Br9Cs3Er2 (R-3c, rhombohedral) by r2SCAN+rVV10 -> shear modulus μ 8.2 GPa, E-modulus 21.1 GPa, Poisson coefficient 0.29, D_calc 4.85 g/cm^3, bulk modulus −V(∂P/∂V) 16.3 GPa, A^U 0.57
C2NbV2 (R-3m, rhombohedral) by r²SCAN -> shear modulus μ 132 GPa, E-modulus 335 GPa